At the PET-MAD-S 1.6 (machine-learned potential) level, NY (space group P63/mmc, No. 194) (applied [1-100]–[11-20] shear of +4.5%) shows an E_strained − E_unstrained of 2.248 meV/atom and a stress in shear of 0.951 GPa. At the HSE06 hybrid DFT level, Ag2Ba3Sb4 (space group C2/m, No. 12) (applied [001]–[010] shear of +1.5%) shows an E_strained − E_unstrained of 0.335 meV/atom and a stress in shear of 0.204 GPa. At the MEAM (force field) level, Pt8Al (space group I4/mmm) (-3% uniaxial strain along [001], other dimensions held) shows an E_strained − E_unstrained of 15.65 meV/atom and a σ (uniaxial, tension positive) of -11.66 GPa. According to DFT (PBEsol), Ag6Ge2O7 (space group P21, No. 4) (-2% uniaxial strain parallel to [001]) has an E_strained − E_unstrained of 0.408 meV/atom and a σ (uniaxial, tension positive) of -0.523 GPa.